Calculated properties

formula  symmetry  theory  remark  result
MgInAlO$_{4}$  R3m  SevenNet-l3i5 (machine-learned potential)  -  conventional cell volume (hexagonal axes) 242.3 Å³; number of atoms in the cell 21
Fe2P2O7  P21/c  HSE  -  conventional cell volume (Z = 2) 248.4 Å³; volume per atom 11.29 Å³
Na$_{2}$Ba$_{4}$C$_{12}$H$_{7}$  P-3m1  r2SCAN+rVV10  -  conventional cell volume 358.8 Å³; number of atoms in the cell 25
In$_{3}$As$_{2}$Sb  I-4m2  PET-OMAD-S (machine-learned potential)  -  conventional cell volume 363.5 Å³; number of atoms in the cell 12
CsBrF$_{2}$  R-3m  vdW-DF-cx  -  conventional cell volume (hexagonal axes, Z = 3) 375.5 Å³
CaCu$_{4}$SbAs  Cmmm  GGA-PBEsol  -  conventional cell volume 459.3 Å³; number of atoms in the cell 28
VMo$_{2}$GeSi$_{5}$  Cm  MACE-MPA-0 (machine-learned potential)  -  conventional cell volume 243.3 Å³; number of formula units Z 2
Ba$_{4}$PbTe$_{5}$  I4/mmm  r²SCAN  -  conventional cell volume (Z = 2) 846.7 Å³
TaCo$_{3}$Zn$_{2}$  P4/mmm  r²SCAN  doubtful  conventional cell volume 76.74 Å³; number of atoms in the cell 6
NiNb$_{2}$S$_{4}$TeSe  P-1  r2SCAN+D3(BJ)  -  conventional cell volume 369.3 Å³; number of atoms in the cell 18
Ti5MoSb2  I4/mcm  r²SCAN  -  conventional cell volume (Z = 4) 579.5 Å³
Sc$_{5}$Ge$_{3}$  P6$_{3}$/mcm  r2SCAN+SOC  -  conventional cell volume 321.9 Å³; number of formula units Z 2
In$_{2}$AlGaN$_{3}$As  Pm  HSE12s  -  conventional cell volume (Z = 1) 122.9 Å³; volume per atom 15.36 Å³
In$_{2}$GaTiBr$_{6}$  P-1  r2SCAN+U+rVV10  -  conventional cell volume (Z = 1) 313.5 Å³
Ni$_{2}$PdIn$_{3}$  Cmmm  GGA-PBEsol  -  conventional cell volume 214.3 Å³; number of atoms in the cell 12
orthorhombic perovskite calcium manganite  -  HSE  -  conventional cell volume (20 atoms) 203.6 Å³; volume per atom 10.18 Å³